First-principles data

Al10Mg2La [Fmmm, No. 69] by DFT (r2SCAN) -> Bader partial charge averaged over La sites 1.31 e, Bader partial charge averaged over Mg sites 1.48 e, Bader partial charge averaged over Al sites -0.43 e
MgZnSeS [R3m], holes by HSE06+SOC -> Seebeck coefficient at 300 K and a carrier concentration of 1e+18 cm⁻³ 470 uV/K, Seebeck coefficient at 300 K and a carrier concentration of 1e+19 cm⁻³ 278 uV/K, Seebeck coefficient at 300 K and a carrier concentration of 1e+20 cm⁻³ 119 uV/K, Seebeck coefficient at 300 K and a carrier concentration of 1e+21 cm⁻³ 44 uV/K
Cu2ZnTiS4 [I-42m], holes by r²SCAN+SOC (remark: The undoped crystal's own electrons and holes change the coefficient by 10 μV/K or more up to 10¹⁸ per cm³ at 600 K and up to 10¹⁹ at 900 K, and the second set's often at heavier doping and lower temperature too. Those values, of which some even have their sign reversed, hang on the gap, and on giving electrons and holes the same relaxation time. r2SCAN usually makes a gap too narrow. HSE06 gives these bands a gap of 1.64 eV) -> Seebeck coefficient at 300 K and a carrier concentration of 1e+18 cm⁻³ 688 uV/K, Seebeck coefficient at 300 K and a carrier concentration of 1e+19 cm⁻³ 490 uV/K, Seebeck coefficient at 300 K and a carrier concentration of 1e+20 cm⁻³ 298 uV/K, Seebeck coefficient at 300 K and a carrier concentration of 1e+21 cm⁻³ 135 uV/K
ZnLi2SiTe4 [I-4, No. 82] by DFT (PBEsol) -> Debye temperature Θ_D from the average sound velocity 177.5 K